zirconium(III) nitride (ZrN) (P6₃/mmc, hexagonal) was studied in r²SCAN, where its dNN(Zr–N) equals 2.29 Å.

Within HSE06 + SOC, Mg0.1875Zn0.8125O/ZnO on ZnO(10−10) is found to have a CBO (ZnO relative to Mg₀.₁₈₇₅Zn₀.₈₁₂₅O) of -0.232 eV, a calculated energy gap of Mg₀.₁₈₇₅Zn₀.₈₁₂₅O of 2.844 eV and a calculated energy gap of ZnO of 2.471 eV.